Calculated properties

Compound	Symmetry	Case	Theory	Remark	Result	observed
dipotassium hexafluorozirconate (K2ZrF6)	No. 189	-	r²SCAN+rVV10	-	K quadrupolar asymmetry parameter ηQ 0.00; nuclear quadrupole coupling constant of potassium-39 4.53 MHz	-
ordered AlP0.5As0.5	No. 166	-	MACE-MPA-0 (machine-learned potential)	-	Voigt–Reuss–Hill shear modulus 43.21 GPa; aggregate Young's modulus Y (VRH) 112.3 GPa; stiffness matrix element C11 150.0 GPa; stiffness matrix element C12 64.30 GPa; stiffness matrix element C13 68.00 GPa; stiffness matrix element C33 140.3 GPa	-
Ruddlesden-Popper Ba2PbO4	I4/mmm	+3.6% shear strain between [001] and [110]	PBE	doubtful	low-frequency dielectric constant 41	-
scandium oxide hydroxide (ScO(OH))	No. 31	-	r²SCAN0	-	computed Eg (direct) 7.63 eV; D_calc 3.46 g cm⁻³; formation energy ΔEcp relative to the most competing phases 13 meV/atom	ScO(OH) (orthorhombic, Cmcm): density = 3020 kg/m³